lanthanum hafnium oxide pyrochlore, substitutional Nd impurity at the La site, Δμ at the growth limit of lowest defect ΔHf / r2SCAN with HSE06 band edges (remark: further charges may be stable) / formation energy with Fermi level at valence band top (charge 0) 0.02 eV
hafnium tin oxide Hf3SnO8 (P2), substitutional N impurity at the O site, 2e site, x = 0.23, y = 0.92, z = 0.33, in the growth limit that most favours the defect / r2SCAN with HSE06 band edges / formation energy with Fermi level at valence band top (charge +1) 1.71 eV / formation energy with Fermi level at valence band top (charge 0) 3.04 eV / formation energy with Fermi level at valence band top (charge -1) 5.54 eV